First-principles data

Task: estimate the DFT-r2SCAN result for SrPd3P in P4/nmm.
Answer: energy above hull 12 meV/atom, cohesive energy 4.34 eV/atom, states at Fermi level 0.46 per eV per atom, unenhanced Sommerfeld coefficient 5.40 mJ/(mol K²) and density 7.83 g/cm³

Task: estimate the DFT-r2SCAN result for Pd$_{8}$Al$_{2}$Bi in No. 8.
Answer: energy above hull 80 meV/atom, cohesive energy 4.31 eV/atom, states at Fermi level 0.41 per eV per atom, unenhanced Sommerfeld coefficient 10.7 mJ/(mol K²), density 10.54 g/cm³ and formation energy with spin-orbit coupling -0.450 eV/atom

Q: What does DFT-r2SCAN give for Li$_{6}$Mg$_{3}$Tl in No. 11?
A: The energy above hull is 27 meV/atom, the cohesive energy is 1.78 eV/atom, the states at Fermi level is 0.35 per eV per atom, the unenhanced Sommerfeld coefficient is 8.1 mJ/(mol K²), the density is 2.68 g/cm³ and the formation energy with spin-orbit coupling is -0.125 eV/atom.

Task: estimate the DFT-r2SCAN result for Nb$_{6}$MnSn in No. 200.
Answer: energy above hull 14 meV/atom, cohesive energy 5.74 eV/atom, states at Fermi level 0.90 per eV per atom, unenhanced Sommerfeld coefficient 16.88 mJ/(mol K²), density 8.45 g/cm³ and formation energy with spin-orbit coupling -0.107 eV/atom

Q: What does DFT-r2SCAN give for Ca$_{2}$MgIr$_{3}$Si$_{4}$ in No. 115?
A: The energy above hull is 115 meV/atom, the cohesive energy is 5.34 eV/atom, the states at Fermi level is 0.51 per eV per atom, the unenhanced Sommerfeld coefficient is 12.0 mJ/(mol K²), the density is 7.57 g/cm³ and the formation energy with spin-orbit coupling is -0.746 eV/atom.

Q: What does DFT-r2SCAN give for hexagonal PtSn?
A: The energy above hull is 0.0 meV/atom, the cohesive energy is 5.08 eV/atom, the states at Fermi level is 0.34 per eV per atom, the unenhanced Sommerfeld coefficient is 1.62 mJ/(mol K²), the density is 12.84 g/cm³ and the formation energy with spin-orbit coupling is -0.572 eV/atom.
When it is measured, the density is 13.18 g/cm³ (niggliite, nickeline group) and the formation enthalpy is -117 kJ/mol, or -0.607 eV/atom (NiAs type, 298 K).

Task: estimate the DFT-r2SCAN result for Pt$_{2}$AuIn in No. 139.
Answer: energy above hull 40 meV/atom, cohesive energy 4.64 eV/atom, states at Fermi level 0.27 per eV per atom, unenhanced Sommerfeld coefficient 2.56 mJ/(mol K²), density 17.31 g/cm³ and formation energy with spin-orbit coupling -0.321 eV/atom

Task: estimate the DFT-r2SCAN result for CaZn$_{2}$In in No. 225.
Answer: energy above hull 140 meV/atom, cohesive energy 2.11 eV/atom, states at Fermi level 0.27 per eV per atom, unenhanced Sommerfeld coefficient 2.52 mJ/(mol K²) and density 5.86 g/cm³

Task: estimate the DFT-r2SCAN result for Sc$_{2}$AuSi$_{2}$ in No. 12.
Answer: energy above hull 37 meV/atom, cohesive energy 4.96 eV/atom, states at Fermi level 0.52 per eV per atom, unenhanced Sommerfeld coefficient 6.15 mJ/(mol K²), density 6.41 g/cm³ and formation energy with spin-orbit coupling -0.812 eV/atom

Q: What does r2SCAN+rVV10 give for Cr$_{2}$TiTe$_{4}$ in No. 12?
A: The energy above hull is 0.0 meV/atom, the cohesive energy is 3.81 eV/atom, the states at Fermi level is 0.17 per eV per atom, the unenhanced Sommerfeld coefficient is 2.87 mJ/(mol K²), the density is 6.30 g/cm³ and the formation energy with spin-orbit coupling is -0.602 eV/atom.

Q: What does DFT-r2SCAN give for ordered Mg$_{0.5}$Zn$_{0.5}$Au$_{3}$ in No. 123?
A: The energy above hull is 20 meV/atom, the cohesive energy is 3.22 eV/atom, the states at Fermi level is 0.30 per eV per atom, the unenhanced Sommerfeld coefficient is 2.80 mJ/(mol K²), the density is 15.55 g/cm³ and the formation energy with spin-orbit coupling is -0.268 eV/atom.

Q: What does DFT-r2SCAN give for RuPt in No. 129?
A: The energy above hull is 0.0 meV/atom, the cohesive energy is 6.03 eV/atom, the states at Fermi level is 0.84 per eV per atom, the unenhanced Sommerfeld coefficient is 3.94 mJ/(mol K²), the density is 17.09 g/cm³ and the formation energy with spin-orbit coupling is -0.030 eV/atom.

Task: estimate the DFT-r2SCAN result for BaNiAuGa$_{2}$ in No. 129.
Answer: energy above hull 124 meV/atom, cohesive energy 3.64 eV/atom, states at Fermi level 0.52 per eV per atom, unenhanced Sommerfeld coefficient 6.15 mJ/(mol K²), density 8.36 g/cm³ and formation energy with spin-orbit coupling -0.489 eV/atom

Q: What does DFT-r2SCAN give for Hf4TiN5 in I4/m?
A: The energy above hull is 37 meV/atom, the cohesive energy is 7.29 eV/atom, the states at Fermi level is 0.30 per eV per atom, the unenhanced Sommerfeld coefficient is 7.2 mJ/(mol K²), the density is 12.27 g/cm³ and the formation energy with spin-orbit coupling is -1.882 eV/atom.

Task: estimate the DFT-r2SCAN result for Ni$_{3}$PS in No. 11.
Answer: energy above hull 69 meV/atom, cohesive energy 4.50 eV/atom, states at Fermi level 0.77 per eV per atom, unenhanced Sommerfeld coefficient 9.05 mJ/(mol K²) and density 5.80 g/cm³

Q: What does DFT-r2SCAN give for La$_{2}$Pd$_{3}$Zn$_{4}$Sn in No. 115?
A: The energy above hull is 70 meV/atom, the cohesive energy is 3.57 eV/atom, the states at Fermi level is 0.56 per eV per atom, the unenhanced Sommerfeld coefficient is 13.1 mJ/(mol K²), the density is 8.07 g/cm³ and the formation energy with spin-orbit coupling is -0.636 eV/atom.

Task: estimate the DFT-r2SCAN result for Sc2NSe in R-3m.
Answer: energy above hull 103 meV/atom, cohesive energy 5.75 eV/atom, states at Fermi level 0.42 per eV per atom, unenhanced Sommerfeld coefficient 4.00 mJ/(mol K²) and density 4.93 g/cm³

Q: What does DFT-r2SCAN give for Zr$_{2}$Se$_{3}$ in No. 9?
A: The energy above hull is 0.0 meV/atom, the cohesive energy is 5.38 eV/atom, the states at Fermi level is 0.50 per eV per atom, the unenhanced Sommerfeld coefficient is 5.90 mJ/(mol K²) and the density is 5.95 g/cm³.

Task: estimate the r2SCAN+rVV10 result for La6Ge2Te3Se in C2/m.
Answer: energy above hull 9 meV/atom, cohesive energy 5.36 eV/atom, states at Fermi level 0.37 per eV per atom, unenhanced Sommerfeld coefficient 10.4 mJ/(mol K²), density 6.24 g/cm³ and formation energy with spin-orbit coupling -1.714 eV/atom

Q: What does DFT-r2SCAN give for AgAu$_{6}$In in No. 38?
A: The energy above hull is 16 meV/atom, the cohesive energy is 3.31 eV/atom, the states at Fermi level is 0.28 per eV per atom, the unenhanced Sommerfeld coefficient is 5.28 mJ/(mol K²), the density is 16.26 g/cm³ and the formation energy with spin-orbit coupling is -0.083 eV/atom.

Task: estimate the DFT-r2SCAN result for Sc3MgHf in P21/m.
Answer: energy above hull 63 meV/atom, cohesive energy 3.99 eV/atom, states at Fermi level 1.01 per eV per atom, unenhanced Sommerfeld coefficient 11.90 mJ/(mol K²), density 4.73 g/cm³ and formation energy with spin-orbit coupling 0.043 eV/atom

Q: What does r2SCAN+rVV10 give for Y$_{8}$Pt$_{3}$Te$_{4}$S in No. 166?
A: The energy above hull is 59 meV/atom, the cohesive energy is 5.68 eV/atom, the states at Fermi level is 0.67 per eV per atom, the unenhanced Sommerfeld coefficient is 25.1 mJ/(mol K²), the density is 7.20 g/cm³ and the formation energy with spin-orbit coupling is -1.541 eV/atom.

Q: What does DFT-r2SCAN give for TiRh$_{2}$Cu in No. 123?
A: The energy above hull is 10 meV/atom, the cohesive energy is 5.44 eV/atom, the states at Fermi level is 0.96 per eV per atom, the unenhanced Sommerfeld coefficient is 9.04 mJ/(mol K²) and the density is 9.80 g/cm³.

Task: estimate the DFT-r2SCAN result for Fe6SnSi in P4/mmm.
Answer: energy above hull 95 meV/atom, cohesive energy 4.52 eV/atom, states at Fermi level 0.64 per eV per atom, unenhanced Sommerfeld coefficient 12.00 mJ/(mol K²), density 7.91 g/cm³ and formation energy with spin-orbit coupling -0.028 eV/atom